Calculated properties

Q: What does r2SCAN meta-GGA give for Ir₃Ga₅ (space group P4̄n2, No. 118)?
A: The N_5d(EF) of Ir in states/(eV·Ir atom) is 0.12, the N_4s(EF) of Ga in states/(eV·Ga atom) is 0.007 and the N_4p(EF) of Ga in states/(eV·Ga atom) is 0.026.